crystal; symmetry; functional; result
BaCuPF; No. 129; HISS; "cell volume V 154.6 Å³; number of formula units Z 2; volume per atom 19.33 Å³"
Pb2ZnTeO6; No. 160; r2SCAN; "cell volume V (hexagonal axes, Z = 3) 391.2 Å³; volume per atom 13.04 Å³"